Simulation summary

At the a hydrogen-like model (on r2SCAN's band mass) level, a H interstitial (Hᵢ) in Ag₂GeO₃ [P2₁2₁2₁, orthorhombic] (remark: a hydrogen-like estimate) shows a DD-RSH-CAM depth of the defect's deepest level from the nearer band edge of 0.09 eV and a depth of the hydrogen interstitial donor level below the conduction band edge, from DD-RSH-CAM of 0.09 eV.